MgNiCo5O12 (space group P1) / HSE06 hybrid DFT / maximum magnitude of the atomic-sphere moment μ(Co) 1.03 μB
HgMn4Br8 (space group R-3m) / HSE06 hybrid DFT / maximum magnitude of the atomic-sphere moment μ(Mn) 4.57 μB
CuFeCl4 (space group P-42c) / HSE06 hybrid DFT / maximum magnitude of the atomic-sphere moment μ(Fe) 3.91 μB / maximum magnitude of the atomic-sphere moment μ(Cl) 0.14 μB / maximum magnitude of the atomic-sphere moment μ(Cu) 0.12 μB
TlCa2MnCl8 (space group P2/m) / HSE06 hybrid DFT / maximum magnitude of the atomic-sphere moment μ(Mn) 4.50 μB / maximum magnitude of the atomic-sphere moment μ(Tl) 0.30 μB
Li3Cr2(PO4)2F2 (space group P-1) / HSE06 hybrid DFT / maximum magnitude of the atomic-sphere moment μ(Cr) 3.16 μB
C16H20Cl2CuN4O10 (space group P-1) / HSE06 hybrid DFT / maximum magnitude of the atomic-sphere moment μ(Cu) 0.73 μB
KRu2O8 (space group C2/m) / HSE06 hybrid DFT / maximum magnitude of the atomic-sphere moment μ(Ru) 0.21 μB
Ac4Co3FeO12 (space group P-1) / HSE06 hybrid DFT (remark: In HSE06's run a moment on Co fell from 1.57 to 0.16 μB. In many like cases that we examined, a state that kept its moment lay lower in HSE06, so this gap may be a higher state's, and far off) / maximum magnitude of the atomic-sphere moment μ(Fe) 3.96 μB / maximum magnitude of the atomic-sphere moment μ(Co) 3.07 μB / maximum magnitude of the atomic-sphere moment μ(O) 0.11 μB
CsCuRhCl6 (space group C2) / HSE06 hybrid DFT / maximum magnitude of the atomic-sphere moment μ(Cu) 0.69 μB
BiNiPuO6 (space group P-31c) / HSE06 hybrid DFT / maximum magnitude of the atomic-sphere moment μ(Ni) 1.70 μB / maximum magnitude of the atomic-sphere moment μ(Pu) 1.40 μB / maximum magnitude of the atomic-sphere moment μ(O) 0.14 μB
Ba2BiCuS5 (space group Cmc2_1) / HSE06 hybrid DFT / maximum magnitude of the atomic-sphere moment μ(Cu) 0.52 μB / maximum magnitude of the atomic-sphere moment μ(S) 0.34 μB
BaRh2O6 (space group P-31m) / HSE06 hybrid DFT / maximum magnitude of the atomic-sphere moment μ(Rh) 0.83 μB